DFT results

Hf4FeZn (P4/mcc) | r2SCAN | E_form -0.1 eV/atom
V2MoCo (P4/mmm) | r2SCAN | cell volume per atom 13 Å³/atom